[DFT-PBEsol] Al1 Cu1 Pt1 (P-3m1): unit cell volume = 81.07 Å³, number of atoms in the cell = 6
[PBE+U] Co3 Cu3 O8 W1 (R-3m): unit cell volume (hexagonal axes) = 504.0 Å³, number of formula units Z = 3, volume per atom = 11.20 Å³